At the PBE level, lanthanum cadmium selenide (La2CdSe4) in I-42d shows a unit cell volume of 753.2 Å³, a number of atoms in the cell of 28 and a volume per atom of 26.90 Å³. At the r2SCAN level, titanium gallium silicide (TiGa3Si2) in Pmma shows a cell volume of 1229 Å³, a number of formula units Z of 12 and a volume per atom of 17.07 Å³. According to PBE+U, cesium manganese cobalt oxide (Cs2MnCo2O4) in Cc has a unit-cell volume of 636.5 Å³, a number of formula units Z of 4 and a volume per atom of 17.68 Å³. At the MACE-MPA-0 (machine-learned potential) level, BaCaRu2O6 in Imm2 shows a cell volume V of 253.6 Å³ and a number of formula units Z of 2. According to PBEsol, ordered Hf0.25Zr0.75O2 in I-42m has a volume of the unit cell (48 atoms) of 529.1 Å³. At the r2SCAN level, the Pt-Cu-Al compound PtCu2Al in C2/m shows a volume of the conventional unit cell (Z = 2) of 104.7 Å³. According to PET-MAD-S 1.6 (machine-learned potential), Sc6As2PSb2Bi in C2/m has a cell volume V of 546.8 Å³ and a number of formula units Z of 2. At the r2SCAN level, the Ni-Al compound Ni5Al6 in Immm shows a cell volume V of 274.7 Å³ and a number of atoms in the cell of 22. According to r2SCAN+U, Ca3Mg2Fe(CO3)6 in P-1 has a unit-cell volume (30 atoms) of 322.5 Å³. According to PBEsol, Cd5HgS2Se4 in P1 has a volume of the unit cell of 326.0 Å³ and a number of formula units Z of 1. At the r2SCAN level, copper selenide (Cu4Se3) in P63/m shows a unit cell volume (Z = 2) of 302.4 Å³. At the r2SCAN+rVV10 level, potassium thallium ruthenium bromide (KTlRuBr6) in P-31c shows a unit cell volume of 576.2 Å³, a number of atoms in the cell of 18 and a volume per atom of 32.01 Å³. According to r2SCAN, ZnP2 in P41212 has a unit cell volume (Z = 8) of 471.8 Å³ and a volume per atom of 19.66 Å³. According to r2SCAN, the Ta-Rh-Pt compound Ta4RhPt3 in C2/m has a unit cell volume of 255.7 Å³ and a number of atoms in the cell of 16. According to r2SCAN+rVV10, cesium rubidium silver phosphide (Cs3Rb2AgP2) in P63/mmc has a unit cell volume (Z = 2) of 613.1 Å³. At the r2SCAN level, tin tungsten oxide (SnWO5) in I4mm shows a unit cell volume of 258.9 Å³ and a number of atoms in the cell of 14. According to MACE-MPA-0 (machine-learned potential), ordered PtGe0.25Si0.75 in R3m has a cell volume (hexagonal axes, 24 atoms) of 368.2 Å³. At the r2SCAN level, CsCa(CO3)F in P-62m shows a unit cell volume (21 atoms) of 339.4 Å³. According to PBEsol, the Fe-Co-Ni-Pd compound Fe2Co5Ni4Pd in C2/m has a volume of the conventional unit cell of 262.6 Å³ and a number of formula units Z of 2. According to r2SCAN, ErScSeS2 in Pnma has a volume of the conventional unit cell of 444.6 Å³, a number of atoms in the cell of 20 and a volume per atom of 22.23 Å³. At the r2SCAN level, the Sr-Mg-Cu-Zn compound SrMgCu2Zn2 in P-3m1 shows a conventional cell volume of 116.1 Å³ and a number of formula units Z of 1. At the PBEsol level, potassium gallium hydride (KGaH2) in Cmcm shows a volume of the unit cell of 281.5 Å³, a number of atoms in the cell of 16 and a volume per atom of 17.59 Å³. According to r2SCAN, TmFe5P3 in Pnma has a volume of the unit cell of 470.5 Å³, a number of atoms in the cell of 36 and a volume per atom of 13.07 Å³. At the LDA level, GaAlAs2 in P3m1 shows a cell volume V (4 atoms) of 88.75 Å³.